Task: estimate the DFT-r2SCAN result for IrFe₄V (F4̄3m).
Answer: ΔH_f -0.08 eV atom⁻¹